DFT results

Crystal	Space group	Theory	Remark	mh* (harmonic average over directions) [m₀]
BeCd4Se5	I-4, No. 82	MS2	-	0.288
Sn2Zn2Se3Te	Cm, No. 8	DFT-PBEsol	doubtful: the gap is so narrow that the bands may be inverted	0.594